| Formula | Space group | Functional | Result |
|---|---|---|---|
| Pd5PbP | P4/mmm | LAK | cell volume (Z = 1) 121.6 Å³; volume per atom 17.38 Å³ |
| LiTaMoO6 | P2_1/c | DFT-r2SCAN | unit cell volume 388.8 Å³; number of formula units Z 4 |